## CaSbF6 (R-3)
r²SCAN results
energy above the convex hull: 155 meV per atom
E_coh: 4.25 eV per atom
density ρ: 3.27 g/cm^3
formation energy with SOC: -3.004 eV per atom

## ErOF (R-3m)
r²SCAN results
remark: 4f levels left out
energy above the convex hull: 0.0 meV per atom
density ρ: 8.91 g/cm^3
experiment: ErOF (phase not stated): density = 8.65 g/cm³